Simulation summary

orthorhombic V<sub>12</sub>Ge<sub>3</sub>Sb (Pmmm, #47), gap: HSE06; Meep, on PBEsol; two-pitch best-focus delta of the mask 6.2 nm; dense L/S contrast of the mask 94.7 %